{"formula": "Y2ScInN4", "sg": "Fmmm, no. 69", "xc": "r²SCAN", "relative energy vs. Pmmm ordering [meV atom⁻¹]": -20.45}